When MgSnHg2S4 in I-42m is calculated with HISS, the volume of the unit cell (16 atoms) is 422.6 Å³ and the volume per atom is 26.41 Å³.
When Cd₂Pb₃S₃Se₂ in R3̄m, no. 166 is calculated with MACE-MPA-0 (machine-learned potential), the conventional cell volume (hexagonal axes, Z = 3) is 767.6 Å³.
When Ba₂TeCl₂ in Pnma, no. 62 is calculated with r²SCAN, the volume of the unit cell is 734.6 Å³ and the number of atoms in the cell is 20.
When chalcopyrite AgGaS₂ is calculated with r2SCANh, the volume of the unit cell (Z = 4) is 343.7 Å³.